When CuAlO2 (delafossite, R-3m) is measured, the thermal conductivity is 3.5 W/(m K) (298 K). 2H-CuAlO2 in P63/mmc (temperature: 300) was studied in Boltzmann equation in r2SCAN+U, where its average lattice thermal conductivity at 300 K (r2SCAN+U) equals 62.6 W/m-K, its minimum over directions of the lattice thermal conductivity κ<sub>l</sub> at 300 K from Boltzmann transport using r2SCAN with a Hubbard U correction equals 54.97 W/m-K, its lattice thermal conductivity anisotropy κ<sub>max</sub>/κ<sub>min</sub> at 300 K (r2SCAN+U, BTE) equals 1.41, its r2SCAN+U BTE mode-averaged phonon linewidth normalized by frequency at 300 K equals 1.29 % and its coherence fraction κ<sub>C</sub>/κ<sub>L</sub> at 300 K (r2SCAN+U, BTE) equals 0.41 %. Within optPBE-vdW, a tetragonal Rh<sub>8</sub>Sn(1 1 0) slab in I4/mmm, no. 139 (11.5 Å thick film) is found to have a mean density of states in a window of roughly ±0.2 eV centred on E<sub>F</sub> of 1.571 states/eV per atom. triclinic Y<sub>6</sub>RhBr<sub>10</sub> in P-1, no. 2 was studied in r2SCAN+rVV10 shifted to the HSE06 gap, where its calculated energy difference ΔE (absorption onset minus band gap) equals 0.10 eV, its direct absorption onset at α = 10 μm⁻¹ equals 1.52 eV, its 589 nm absorption coefficient due to k-conserving transitions equals 13 per μm and its ideal solar cell efficiency for a 0.5 μm thick absorber with direct absorption only equals 11.5 %. Within DFT-PBEsol, a neutral native Ge interstitial (Ge<sub>i</sub>) in rhombohedral Ti<sub>2</sub>Fe<sub>3</sub>Ge<sub>2</sub> in R3m, no. 160 (supercell of 28 atoms) is found to have a maximum host-atom displacement of 2.055 angstrom. Within r2SCAN+rVV10, orthorhombic SnF<sub>4</sub> in Cmmm, no. 65 is found to have a C11 of 40.0 GPa, a C12 of 12.7 GPa, a C13 of 27.3 GPa, a C22 of 45.1 GPa, a C23 of 39.2 GPa and a C33 of 240 GPa. orthorhombic VSb<sub>2</sub>O<sub>5</sub> in Pnma, no. 62 was studied in r2SCAN+U, where its maximum spin moment within an atomic sphere equals 0.69 μB and its energy difference E<sub>non</sub>-AM − E<sub>AM</sub> between the most stable non-altermagnetic and altermagnetic orders equals -0.3 meV per magnetic atom. Within DFT-r2SCAN, a neutral C vacancy in Hf4TaC5 in R-3m is found to have a change in net spin moment caused by a single vacancy of 0.00 μB. Experiment gives Al2O3 (R-3c) a mean surface energy of 1 J/m² (from equilibrium with liquid nickel, sessile drop). Within DFT-r2SCAN, an α-Al<sub>2</sub>O<sub>3</sub>(0001) slab (Al termination above 3 O) is found to have a surface energy per unit area of 1.88 J/m2. orthorhombic Ca<sub>2</sub>Pd<sub>5</sub>Ga<sub>5</sub> in Pmmm, no. 47 was studied in DFT-r2SCAN, where its mean Bader charge on calcium atoms equals 1.43 e, its mean Bader charge on palladium atoms equals -0.70 e and its mean Bader charge on gallium atoms equals 0.13 e. Within r2SCAN with HSE06 band edges, Sb replacing Ge (Sb<sub>Ge</sub>) in clinoenstatite-type MgGeO<sub>3</sub> is found to have a photoluminescence linewidth at 300 K for recombination of a valence-band hole with the defect in charge state 0 of 0.73 eV. Within r2SCAN with HSE06 band edges, F replacing O (F<sub>O</sub>) in monoclinic HfAs<sub>2</sub>O<sub>7</sub> in P2<sub>1</sub>/c, no. 14 (at (0.46, 0.07, 0.36) on a 4e lattice site) is found to have a (+1/−1) transition level above the valence band of 3.22 eV and a (+1/−1) transition level below the conduction band of 3.03 eV. Within DFT-r2SCAN, tetragonal CaAu<sub>2</sub>Ga<sub>2</sub> in I4/mmm, no. 139 is found to have a Ca 3d partial density of states at the Fermi level per eV per Ca atom of 0.40, an Au 5d partial density of states at the Fermi level per eV per Au atom of 0.12, a Ga 4s partial density of states at the Fermi level per eV per Ga atom of 0.061 and a Ga 4p partial density of states at the Fermi level per eV per Ga atom of 0.52. Within DFT-r2SCAN, a trigonal MgZnSnF<sub>6</sub>(10-10) slab in P312, no. 149 (a half-occupied layer of SnF<sub>2</sub> termination above Mg and, on the other side, a half-occupied layer of SnF<sub>2</sub> termination above Zn) is found to have a mean surface energy γ of 0.47 J/m2 and a mean tensile surface stress averaged over in-plane directions of 0.2 N/m. Within PET-OMat-S (machine-learned potential), Nb3W2Mo3 in Immm (-1% biaxial strain in the (001) plane) is found to have a volume per atom of 16.6 A^3/atom. Within DFT-HSE06, monoclinic Ba<sub>4</sub>PtRe<sub>2</sub>O<sub>12</sub> in C2/m, no. 12 is found to have a calculated electronic band gap of 1.82 eV. NiGe2 in Cmce was studied in DFT-r2SCAN, where its Drude plasma frequency in the a direction equals 3.9 eV, its b-axis plasma energy equals 5.9 eV and its ħω_p,c equals 6.0 eV. Within DFT-r2SCAN, Cu9Ga2Ge in P4/mmm is found to have an unscreened Drude plasma energy of 7.86 eV, a smallest principal Drude plasma energy ħω_p of 7.55 eV, a first (lowest) plasmon energy of 16.62 eV, a plasmonic quality factor −ε<sub>1</sub>/ε<sub>2</sub> at 633 nm of 1.7, an absorptance averaged over the solar spectrum in the opaque limit of 21 % and a luminous transmittance of a 10 nm thick film of 36 %. triclinic NiCr<sub>2</sub>Ti<sub>3</sub>(PO<sub>4</sub>)<sub>6</sub> in P1, no. 1 was studied in r2SCAN+U, where its mean Bader charge on nickel atoms equals 1.47 e, its mean Bader charge on chromium atoms equals 1.60 e, its mean Bader charge on titanium atoms equals 2.48 e, its mean Bader charge on phosphorus atoms equals 3.90 e and its mean Bader charge on oxygen atoms equals -1.48 e. orthorhombic PtGeS in Pca2<sub>1</sub>, no. 29 (for T = 300 K) was studied in DFT-r2SCAN, where its frequency below which phonons contribute 50% of κ<sub>L</sub> equals 70 cm-1 and its frequency below which phonons contribute 90% of κ<sub>L</sub> equals 107 cm-1. Within r2SCAN with HSE06 band edges, a H interstitial defect (H<sub>i</sub>) in orthorhombic SrVO<sub>2</sub>(SeO<sub>3</sub>)F in Pbca, no. 61 (remark: further charges may be stable) is found to have a (+1/0) donor level above the valence band of 2.44 eV and a (+1/0) donor level below the conduction band of 2.05 eV. Within r2SCAN+rVV10, AgCuS6 in C2/m is found to have a modulus of elasticity in shear of 12.1 GPa, a modulus of elasticity of 31.3 GPa, a Poisson's ratio σ of 0.29, a density ρ of 3.61 g/cc, a K of 23.1 GPa and a universal elastic anisotropy index of 3.3. Within DFT-r2SCAN, tetragonal LaOF in P4/nmm, no. 129 is found to have an electronic contribution to the dielectric constant of 3.38, a lattice contribution to the static dielectric constant of 10.8, an optical refractive index of 1.84, a refractive index anisotropy (Δn) of 0.109, a reflectance in the transparent region below the gap of 0.087 and an α<sub>el</sub> of 5.11 Å³ per formula unit. Within DFT-r2SCAN, monoclinic RaYF<sub>5</sub> in C2/c, no. 15 is found to have an average QTAIM atomic volume of Ra of 26.6 Å3, an average QTAIM atomic volume of Y of 11.8 Å3 and an average QTAIM atomic volume of F of 14.3 Å3. Within HSE06 with spin–orbit coupling, electrons in CsIOF4 in Pnma (remark: The electrons are so heavy that they may hop rather than move in bands, which the calculation assumes) is found to have a thermopower S with 1e+18 carriers/cm³ at 600 K of -757 μV K⁻¹, a thermopower S with 1e+19 carriers/cm³ at 600 K of -558 μV K⁻¹, a thermopower S with 1e+20 carriers/cm³ at 600 K of -360 μV K⁻¹ and a thermopower S with 1e+21 carriers/cm³ at 600 K of -158 μV K⁻¹. Si<sub>2</sub>CN<sub>4</sub> (100) [Aea2] on ZnTe (110) [F-43m] was studied in r2SCAN+rVV10 with HSE06 band edges, where its hole barrier from the film into the substrate equals -1.29 eV and its electron barrier from the substrate into the film equals 2.44 eV. Within DFT-r2SCAN, tetragonal SrTiO<sub>3</sub> in P4mm, no. 99 is found to have a size of the Ti NMR quadrupolar coupling C<sub>Q</sub> of 1.67 MHz and a highest nuclear quadrupole resonance frequency of titanium of 0.358 MHz. Within DFT-r2SCAN, monoclinic Ni<sub>2</sub>Rh<sub>6</sub>Pt in C2/m, no. 12 is found to have a V<sub>zz</sub> at the Ni nucleus of 1.00 ×10²¹ V/m², a size of the Ni NMR quadrupolar coupling C<sub>Q</sub> of 3.91 MHz and a highest nuclear quadrupole resonance frequency of nickel of 1.97 MHz. monoclinic UGa$_{2}$BaBr$_{8}$ in P2/m was studied in DFT-HSE06, where its maximum absolute site-projected moment within U spheres equals 1.94 μB. Within DFT-r2SCAN, BaMn2Sn2 in I4/mmm is found to have a formation enthalpy of -0.45 eV atom⁻¹. Within HSEsol, Y2Ag4Ga3Si in Amm2 is found to have a volume per atom of 18.8 A^3/atom. Within DFT-r2SCAN, tetragonal CrCoPt<sub>2</sub> in I4/mmm, no. 139 is found to have a Cr 3d partial density of states at the Fermi level per eV per Cr atom of 1.23, a Co 3d partial density of states at the Fermi level per eV per Co atom of 1.07 and a Pt 5d partial density of states at the Fermi level per eV per Pt atom of 0.42. Within r2SCAN+rVV10, rhombohedral Ra<sub>6</sub>BiBr<sub>8</sub> in R-3, no. 148 is found to have a N(E<sub>F</sub>) including spin-orbit coupling of 0.37 per eV per atom.